Simulation summary

BaSrAlNbO₆ (space group F4̄3m) by OFR2 → unit-cell volume 485.7 Å³, number of atoms in the cell 40, volume per atom 12.14 Å³
In₇AlSb₈ (space group Amm2) by r2SCAN+D3(BJ) → unit-cell volume 1083 Å³, number of formula units Z 2, volume per atom 33.86 Å³
wurtzite cadmium selenide (space group P6₃mc) by Stillinger-Weber (force field) → unit-cell volume (4 atoms) 110.7 Å³
TiNbZn₆ (space group Fm3̄m) by r2SCAN → unit-cell volume 473.0 Å³, number of atoms in the cell 32, volume per atom 14.78 Å³
Ag2ZnSnTe4 (space group I-4) by r2SCAN+rVV10 → unit-cell volume (Z = 2) 505.3 Å³
AgAuAl (space group Amm2) by PBEsol → unit-cell volume 385.0 Å³, number of formula units Z 8
CaIrSn (space group P4/nmm) by r2SCAN → unit-cell volume 138.7 Å³, number of formula units Z 2
PtNiGeSi (space group Pmn2₁) by PBE → unit-cell volume 117.1 Å³, number of atoms in the cell 8
chalcopyrite ZnSnAs2 (space group I-42d) by r2SCAN+rVV10 → unit-cell volume 399.5 Å³, number of formula units Z 4
Au4MoTe4 (space group P-1) by r2SCAN+rVV10 → unit-cell volume 1762 Å³, number of atoms in the cell 72
ordered Mg₀.₅Cd₀.₅Se (space group I4₁/amd) by PBEsol → unit-cell volume 342.2 Å³, number of atoms in the cell 16, volume per atom 21.39 Å³
NaBC (space group P63/mmc) by r2SCAN → unit-cell volume (6 atoms) 56.70 Å³, volume per atom 9.450 Å³
MgGeSb2 (space group I-42d) by SG4 → unit-cell volume (Z = 4) 494.9 Å³, volume per atom 30.93 Å³
HfTi₃Ge₂Si₆ (space group P2) by PBE → unit-cell volume 182.9 Å³, number of formula units Z 1
HfZrTaSe6 (space group Cm) by r2SCAN+D3(BJ) → unit-cell volume (Z = 2) 433.6 Å³
Hf₃RuPd₂ (space group P4/mmm) by r2SCAN → unit-cell volume (Z = 1) 106.1 Å³